{"formula": "PrCuO3", "sg": "Imma", "xc": "r²SCAN+U", "mass per unit volume [g/cc]": 7.38, "formation energy with respect to competing phases [meV/atom]": 25}
{"formula": "Y4SbTe3", "sg": "P-3m1", "xc": "r2SCAN", "mass per unit volume [g/cc]": 6.02, "formation energy with respect to competing phases [meV/atom]": -3, "energy of cohesion [eV atom⁻¹]": 4.77, "electronic density of states at the Fermi level N(E_F) [per eV per atom]": 0.43}